C15 HfV2 [Fd-3m, no. 227] by rVV10 -> V spin magnetic moment ms 0.00 μ_B